{"formula": "cubic NbTc2Ge", "sg": "Fm-3m", "case": "pair: Ge Nb", "xc": "a learned potential, in random cells that it relaxed and DFT didn't", "chemical ordering energy from an ML potential on its own optimized structures, without DFT reoptimization [meV atom⁻¹]": 32}